{"compound": "Tl₂OsBr₆", "space_group": "I4/mmm, No. 139", "system": "189Os Mössbauer spectrum", "method": "r²SCAN+rVV10", "isomer shift against a source of ¹⁸⁹Ir (Os) [mm/s]": 0.99}
{"compound": "LiNbOsAl", "space_group": "F-43m", "system": "189Os Mössbauer spectrum", "method": "r2SCAN", "isomer shift against a source of ¹⁸⁹Ir (Os) [mm/s]": -1.24, "quadrupole coupling (Os) [mm/s]": 0.00}
{"compound": "BaOs(PO4)2", "space_group": "C2/m", "system": "189Os Mössbauer spectrum", "method": "r2SCAN", "isomer shift against a source of ¹⁸⁹Ir (Os) [mm/s]": 1.33}
{"compound": "Rb₆OsP₄", "space_group": "P6₃mc, No. 186", "system": "189Os Mössbauer spectrum", "method": "r²SCAN+rVV10", "isomer shift against a source of ¹⁸⁹Ir (Os) [mm/s]": -1.27}
{"compound": "OsClF₃", "space_group": "P1̄, No. 2", "system": "189Os Mössbauer spectrum", "method": "r²SCAN+rVV10", "isomer shift against a source of ¹⁸⁹Ir (Os) [mm/s]": -1.05}
{"compound": "La₄OsPtBr₂", "space_group": "P2/m, No. 10", "system": "189Os Mössbauer spectrum", "method": "r²SCAN+rVV10", "isomer shift against a source of ¹⁸⁹Ir (Os) [mm/s]": -3.25}
{"compound": "Ag5Os2Cl12", "space_group": "P-1", "system": "189Os Mössbauer spectrum", "method": "r²SCAN+rVV10", "isomer shift against a source of ¹⁸⁹Ir (Os) [mm/s]": -0.41}
{"compound": "NaLiOsCl₆", "space_group": "P3̄1c, No. 163", "system": "189Os Mössbauer spectrum", "method": "r2SCAN", "isomer shift against a source of ¹⁸⁹Ir (Os) [mm/s]": 1.03}